At the PET-OMat-S (machine-learned potential) level, monoclinic Ba2Ca2MnCoN4 (Cm, #8) shows a conventional cell volume of 397.1 Å³, a number of atoms in the cell of 20 and a volume per atom of 19.85 Å³.
At the MACE-MPA-0 (machine-learned potential) level, trigonal CCr2 (P-3m1, #164) shows a conventional cell volume (3 atoms) of 29.21 Å³.
According to r²SCAN, monoclinic In(SeO4)F (C2/m, #12) has a conventional cell volume of 420.0 Å³, a number of atoms in the cell of 28 and a volume per atom of 15.00 Å³.
According to r²SCAN+rVV10, CsCuTiSe3 (P21/m) has a conventional cell volume of 304.4 Å³ and a number of formula units Z of 2.
At the r²SCAN level, tetragonal Mg2Rh5AuB2 (P4/mbm, #127) shows a conventional cell volume of 268.2 Å³ and a number of atoms in the cell of 20.
At the r²SCAN level, monoclinic CuTiSe2 (P21/m, #11) shows a conventional cell volume of 153.3 Å³ and a number of atoms in the cell of 8.
At the r²SCAN level, tetragonal Ti2Co5GaB2 (P4/mbm, #127) shows a conventional cell volume of 208.8 Å³ and a number of atoms in the cell of 20.
At the GGA-PBE level, Li4Y3Al3Si4 (Immm) shows a conventional cell volume (Z = 2) of 503.2 Å³.
According to r²SCAN, Ca2Cu2ThS5 (C2/m) has a conventional cell volume (20 atoms) of 426.6 Å³.
At the SOGGA level, orthorhombic TiTa2NbO8 (C222, #21) shows a conventional cell volume (24 atoms) of 276.0 Å³.
According to r²SCAN+rVV10, triclinic BaV2F12 (P1, #1) has a conventional cell volume of 209.9 Å³, a number of atoms in the cell of 15 and a volume per atom of 13.99 Å³.
According to r²SCAN+rVV10, orthorhombic RbBa2Sb5 (Cmc21, #36) has a conventional cell volume of 1208 Å³, a number of formula units Z of 4 and a volume per atom of 37.76 Å³.
At the r²SCAN level, hexagonal Co2ZnSi (P-6m2, #187) shows a conventional cell volume (4 atoms) of 45.92 Å³.
According to DFT-LDA, hexagonal AlB5N6 (P-62m, #189) has a conventional cell volume of 111.3 Å³ and a number of atoms in the cell of 12.
At the vdW-DF-cx level, monoclinic Ru2Rh3Pt2 (C2/m, #12) shows a conventional cell volume (14 atoms) of 195.0 Å³ and a volume per atom of 13.93 Å³.
According to MACE-MPA-0 (machine-learned potential), AsGaB2N4 (Pm) has a conventional cell volume (Z = 1) of 73.37 Å³.
According to PBE+D3(BJ), rhombohedral Ba2C (R-3m, #166) has a conventional cell volume (hexagonal axes, 9 atoms) of 310.1 Å³.
At the r²SCAN+D4 level, orthorhombic S2I (Pban, #50) shows a conventional cell volume of 971.5 Å³, a number of atoms in the cell of 24 and a volume per atom of 40.48 Å³.
At the r²SCAN level, trigonal Cs2NiTeO6 (P-3m1, #164) shows a conventional cell volume of 183.1 Å³ and a number of formula units Z of 1.
At the DFT-LDA level, cubic Cs2NbSbO6 (Fm-3m, #225) shows a conventional cell volume of 533.6 Å³ and a number of formula units Z of 4.
According to PET-OMat-S (machine-learned potential), V4W (R-3m) has a conventional cell volume (hexagonal axes, Z = 3) of 209.7 Å³ and a volume per atom of 13.98 Å³.
At the MACE-MPA-0 (machine-learned potential) level, Sb4SiSe7S (R3m) shows a conventional cell volume (hexagonal axes, 39 atoms) of 1174 Å³.
At the r²SCAN+rVV10 level, cubic Cs2CuScCl6 (Fm-3m, #225) shows a conventional cell volume of 1027 Å³, a number of formula units Z of 4 and a volume per atom of 25.68 Å³.
According to MACE-MPA-0 (machine-learned potential), SnSiO4 (I41/amd) has a conventional cell volume of 263.2 Å³ and a number of atoms in the cell of 24.